First-principles data

Interstitial Ca in dolomite CaMg(CO3)2 (space group R-3) was studied in r²SCAN with HSE06 band edges (remark: further charges may be stable), where its trap depth E<sub>c</sub> − E<sub>t</sub> (2+/+) equals 3.21 eV, its trap level E<sub>t</sub> − E<sub>v</sub> (+/0) equals 4.64 eV and its trap depth E<sub>c</sub> − E<sub>t</sub> (+/0) equals 2.58 eV.
A substitutional nitrogen impurity at the oxygen site (N<sub>O</sub>) in MoO<sub>3</sub> (space group P6<sub>3</sub>/m, hexagonal) (Wyckoff position 6h (0.5, 0.42, 0.25)) was studied in r²SCAN with HSE06 band edges, where its trap depth E<sub>c</sub> − E<sub>t</sub> (3+/2+) equals 3.69 eV, its trap level E<sub>t</sub> − E<sub>v</sub> (2+/+) equals 1.48 eV, its trap depth E<sub>c</sub> − E<sub>t</sub> (2+/+) equals 2.84 eV, its trap level E<sub>t</sub> − E<sub>v</sub> (+/-) equals 2.23 eV and its trap depth E<sub>c</sub> − E<sub>t</sub> (+/-) equals 2.10 eV.